DFT results

Crystal  Functional  Result
Fm-3m Rh2P(100) on F-43m GaSb(100)  r2SCAN+rVV10  closest atomic contact across the interface 2.41 Å; interface dipole potential 0.50 eV
Bi<sub>3</sub>Se<sub>4</sub>(0001) grown on GeS(100)  r2SCAN+rVV10  closest atomic contact across the interface 3.51 Å; interface dipole potential 0.05 eV
ZrPtGe(100) grown on cubic PbTiO<sub>3</sub>(100)  r2SCAN+rVV10  closest atomic contact across the interface 2.16 Å; interface dipole potential -0.21 eV
LaMg(110) grown on Si(110)  r2SCAN+rVV10  closest atomic contact across the interface 2.76 Å; interface dipole potential -1.50 eV
Cr(100) grown on PbS(100)  r2SCAN+rVV10  closest atomic contact across the interface 2.32 Å
W<sub>2</sub>C(101) grown on rhombohedral InSe(0001)  r2SCAN+rVV10  closest atomic contact across the interface 2.56 Å; interface dipole potential -0.638 eV
Bi<sub>2</sub>Ir<sub>2</sub>O<sub>7</sub>(110) grown on Au(110)  r2SCAN+rVV10  closest atomic contact across the interface 2.24 Å; contact potential difference Φ(film) − Φ(substrate) -0.781 eV
Cmcm YGe3(001) on F-43m BAs(111)B  r2SCAN+rVV10  closest atomic contact across the interface 2.00 Å; interface dipole potential -1.14 eV
Sn(101) grown on RbLuO<sub>2</sub>(0001)  r2SCAN+rVV10  closest atomic contact across the interface 3.83 Å; interface dipole potential 2.64 eV
CoGe(100) grown on CuBSe<sub>2</sub>(110)  r2SCAN+rVV10  closest atomic contact across the interface 2.08 Å; interface dipole potential 0.33 eV
AuSn<sub>4</sub>(010) grown on FeSi(100)  r2SCAN+rVV10  closest atomic contact across the interface 2.51 Å; interface dipole potential -0.24 eV
Cu(100) grown on NdAlO<sub>3</sub>(11-20)  r2SCAN+rVV10  closest atomic contact across the interface 1.94 Å; interface dipole potential 0.530 eV
P63/mmc Ti(0001) on I-43m Pd16S7(110)  r2SCAN+rVV10  closest atomic contact across the interface 2.32 Å
bcc W(110) grown on AgGaTe<sub>2</sub>(110)  r2SCAN+rVV10  closest atomic contact across the interface 2.58 Å; interface dipole potential 0.846 eV
WB<sub>2</sub>(0001) grown on ZnGa<sub>2</sub>O<sub>4</sub>(111)  r2SCAN+rVV10  closest atomic contact across the interface 2.14 Å; interface dipole potential 2.51 eV
P63/mmc Lu(0001) on Ia-3 Gd2O3(110)  r2SCAN+rVV10  closest atomic contact across the interface 2.07 Å; interface dipole potential 2.36 eV
Fe<sub>3</sub>C(110) grown on RbYS<sub>2</sub>(10-14)  r2SCAN+rVV10  closest atomic contact across the interface 2.26 Å; interface dipole potential 1.65 eV
MoN(10-10) grown on tetragonal ZrO<sub>2</sub>(001)  r2SCAN+rVV10  closest atomic contact across the interface 1.99 Å
P41212 SiO2(100) on I-42d CdSnP2(110)  r2SCAN+rVV10  closest atomic contact across the interface 1.62 Å
MgGeP<sub>2</sub>(001) grown on AlInP<sub>2</sub>(001) [zincblende (100)], coincidence cell 2  r2SCAN+rVV10  minimum atom–atom separation across the interface 2.34 Å
ZnGa<sub>2</sub>O<sub>4</sub>(100) grown on GaAs(100), coincidence cell 2  r2SCAN+rVV10  closest atomic contact across the interface 1.89 Å; interface dipole potential -0.0249 eV
Ir(110) grown on Ga<sub>2</sub>AsP(100) [zincblende (110)]  r2SCAN+rVV10  closest atomic contact across the interface 2.19 Å; interface dipole potential 0.35 eV
Ba<sub>2</sub>MgWO<sub>6</sub>(110) grown on Y<sub>3</sub>Al<sub>5</sub>O<sub>12</sub>(110)  r2SCAN+rVV10  closest atomic contact across the interface 1.79 Å
TaRu(111) grown on monoclinic HfO<sub>2</sub>(111)  r2SCAN+rVV10  closest atomic contact across the interface 1.96 Å; interface dipole potential -0.165 eV